DFT results

When Y3IrGa3Si2 (space group No. 189) is calculated with r2SCAN, the avg. Bader charge (Y) is 1.61 e, the avg. Bader charge (Ir) is -1.75 e, the avg. Bader charge (Ga) is 0.01 e and the avg. Bader charge (Si) is -1.57 e.

We ran r2SCAN on Th2Rh5Ge2 (space group No. 123) and found that its reflectance at 450 nm is 45 %, its reflectance at 550 nm is 55 %, its reflectance at 633 nm is 59 % and its reflectance at 650 nm is 58 %.

When Nb2FeC (space group P63/mmc) is calculated with r2SCAN, the atomic volume is 13.9 Å3/atom.

When MnSeO4·5H2O (space group No. 2) is calculated with HSE06, the calculated bandgap is 4.06 eV.